Calculated properties

Within r2SCAN meta-GGA, AgAlSe2 (R-3m) is found to have a volume of the conventional unit cell (hexagonal axes, Z = 3) of 277.5 Å³ and a volume per atom of 23.12 Å³.